Computed values

Task: estimate the r2SCAN+rVV10 shifted to the HSE06 gap result for C13H16N2O3 [P-1, triclinic].
Answer: direct-transition absorption onset at α = 1 × 10⁴ cm⁻¹ 4.10 eV, calculated absorption onset relative to the band gap 0.05 eV, direct-transition absorption onset at α = 10 × 10⁴ cm⁻¹ 4.24 eV, absorption coefficient at 589 nm from direct transitions 0.00 per μm and η_max of an ideal 0.5 μm thick solar cell (direct transitions only) 0.0 %

Q: What does r2SCAN+rVV10 shifted to the HSE06 gap give for C7H7BrSe [Pna21, orthorhombic]?
A: The direct-transition absorption onset at α = 1 × 10⁴ cm⁻¹ is 4.13 eV, the calculated absorption onset relative to the band gap is 0.18 eV, the direct-transition absorption onset at α = 10 × 10⁴ cm⁻¹ is 4.23 eV, the absorption coefficient at 589 nm from direct transitions is 0.00 per μm and the η_max of an ideal 0.5 μm thick solar cell (direct transitions only) is 0.0 %.

Q: What does r2SCAN+U shifted to the HSE06 gap give for Li4GaCr3O8 [P2/m, monoclinic]?
A: The direct-transition absorption onset at α = 1 × 10⁴ cm⁻¹ is 5.27 eV, the calculated absorption onset relative to the band gap is 0.16 eV, the direct-transition absorption onset at α = 10 × 10⁴ cm⁻¹ is 5.53 eV, the absorption coefficient at 589 nm from direct transitions is 0.00 per μm and the η_max of an ideal 0.5 μm thick solar cell (direct transitions only) is 0.0 %.

Task: estimate the r2SCAN shifted to the HSE06 gap result for Ba2V2O7 [P-1, triclinic].
Answer: direct-transition absorption onset at α = 1 × 10⁴ cm⁻¹ 5.20 eV, calculated absorption onset relative to the band gap 0.05 eV, direct-transition absorption onset at α = 10 × 10⁴ cm⁻¹ 5.31 eV, absorption coefficient at 589 nm from direct transitions 0.00 per μm and η_max of an ideal 0.5 μm thick solar cell (direct transitions only) 0.0 %

Task: estimate the r2SCAN shifted to the HSE06 gap result for CuAsO2 [C2].
Answer: direct-transition absorption onset at α = 1 × 10⁴ cm⁻¹ 3.52 eV, calculated absorption onset relative to the band gap 0.23 eV, direct-transition absorption onset at α = 10 × 10⁴ cm⁻¹ 4.09 eV, absorption coefficient at 589 nm from direct transitions 0.00 per μm and η_max of an ideal 0.5 μm thick solar cell (direct transitions only) 1.1 %

Q: What does r2SCAN shifted to the HSE06 gap give for Al2O3 [P2/c, monoclinic]?
A: The direct-transition absorption onset at α = 1 × 10⁴ cm⁻¹ is 6.76 eV, the calculated absorption onset relative to the band gap is 0.45 eV, the direct-transition absorption onset at α = 10 × 10⁴ cm⁻¹ is 8.27 eV, the absorption coefficient at 589 nm from direct transitions is 0.00 per μm and the η_max of an ideal 0.5 μm thick solar cell (direct transitions only) is 0.0 %.

Q: What does r2SCAN shifted to the HSE06 gap give for BaTaSbO6 [P-31c, trigonal]?
A: The direct-transition absorption onset at α = 1 × 10⁴ cm⁻¹ is 5.16 eV, the calculated absorption onset relative to the band gap is 0.54 eV, the direct-transition absorption onset at α = 10 × 10⁴ cm⁻¹ is 5.68 eV, the absorption coefficient at 589 nm from direct transitions is 0.00 per μm and the η_max of an ideal 0.5 μm thick solar cell (direct transitions only) is 0.0 %.

Task: estimate the r2SCAN+U shifted to the HSE06 gap result for Ba7MnFe6F34 [C2/m].
Answer: direct-transition absorption onset at α = 1 × 10⁴ cm⁻¹ 2.91 eV, calculated absorption onset relative to the band gap 0.11 eV, direct-transition absorption onset at α = 10 × 10⁴ cm⁻¹ 5.93 eV, absorption coefficient at 589 nm from direct transitions 0.00 per μm and η_max of an ideal 0.5 μm thick solar cell (direct transitions only) 2.0 %